monoclinic niobium diphosphide (C2/m), +3.6% [010] uniaxial strain by r2SCAN meta-GGA -> longest center-to-vertex distance in the P coordination polyhedron 2.956 angstrom, average transverse strain -0.678 %
monoclinic Zn$_{2}$Si$_{2}$PAs$_{3}$ (C2), +3% isotropic strain within the (001) plane by r2SCAN meta-GGA -> longest center-to-vertex distance in the P coordination polyhedron 2.398 angstrom, strain along the (001) plane normal -1.939 %